Calculations on SrSn4 (space group Cmcm) with r2SCAN yield an average Bader charge of Sr of 1.34 e and an average Bader charge of Sn of -0.33 e.
Calculations on Mg4NiRh3 (space group R-3m) with r2SCAN yield an average Bader charge of Mg of 1.58 e, an average Bader charge of Ni of -1.07 e and an average Bader charge of Rh of -1.75 e.
Calculations on ScZr2N2 (space group Immm) with r2SCAN yield an average Bader charge of Sc of 1.53 e, an average Bader charge of Zr of 1.24 e and an average Bader charge of N of -2.01 e.
Calculations on NiTeSe (space group Pmn21) with r2SCAN yield an average Bader charge of Ni of 0.43 e, an average Bader charge of Te of 0.06 e and an average Bader charge of Se of -0.49 e.
Calculations on PuTiO5 (space group C2/m) with r2SCAN+U yield an average Bader charge of Pu of 2.78 e, an average Bader charge of Ti of 2.41 e and an average Bader charge of O of -1.04 e.
Calculations on BaCd2SbAs (space group P3m1) with r2SCAN+rVV10 yield an average Bader charge of Ba of 1.32 e, an average Bader charge of Cd of 0.41 e, an average Bader charge of Sb of -0.98 e and an average Bader charge of As of -1.16 e.
Calculations on Na3NiO3 (space group P-1) with r2SCAN+U yield an average Bader charge of Na of 0.86 e, an average Bader charge of Ni of 1.35 e and an average Bader charge of O of -1.31 e.
Calculations on K2BaCeS4 (space group Imma) with r2SCAN+rVV10 yield an average Bader charge of K of 0.81 e, an average Bader charge of Ba of 1.44 e, an average Bader charge of Ce of 1.98 e and an average Bader charge of S of -1.26 e.
With r2SCAN+U, we obtain for CsBe2VF8 (space group R-3) an average Bader charge of Cs of 0.95 e, an average Bader charge of Be of 1.78 e, an average Bader charge of V of 2.17 e and an average Bader charge of F of -0.84 e.
With r2SCAN, we obtain for NbV3Sn2C2 (space group P3m1) an average Bader charge of Nb of 1.23 e, an average Bader charge of V of 1.23 e, an average Bader charge of Sn of -0.62 e and an average Bader charge of C of -1.85 e.
Calculations on BaIn2Al2 (space group P4/nmm) with r2SCAN yield an average Bader charge of Ba of 1.22 e, an average Bader charge of In of -0.92 e and an average Bader charge of Al of 0.31 e.
Calculations on CsMoHP2O9 (space group P21/c) with r2SCAN yield an average Bader charge of Cs of 0.94 e, an average Bader charge of Mo of 2.84 e, an average Bader charge of H of 0.68 e, an average Bader charge of P of 3.88 e and an average Bader charge of O of -1.36 e.